Computed values

formula & space group & theory & result \\
\hline
Sr2GaSi2 & C2/m & r2SCAN & unscreened Drude plasma energy 2.36 eV; smallest eigenvalue of the unscreened plasma frequency tensor 1.57 eV; lowest-energy plasmon 12.58 eV; fraction of incident sunlight absorbed by an opaque specimen 56 %; visible light transmittance of a 10 nm film 34 %; hyperbolic bandwidth 0.00 eV \\
Sr3Cu2Cd2As4 & P-3m1 & r2SCAN & occupation n_3d per Cu atom 9.8; copper 3d band centre (filled states only, valence band top at zero) -3.01 eV; occupation n_4d per Cd atom 10; cadmium 4d band centre (filled states only, valence band top at zero) -9.47 eV; occupation n_4s per As atom 1.8; arsenic 4s band centre (filled states only, valence band top at zero) -11.14 eV \\
TiSn2S5Se & Cm & r²SCAN+D3(BJ) & E_f -0.83 eV per atom \\
CaLa2As2 & P4/mbm & r²SCAN+D3(BJ) & density of states within about 0.2 eV of the Fermi energy 0.344 states/eV per atom \\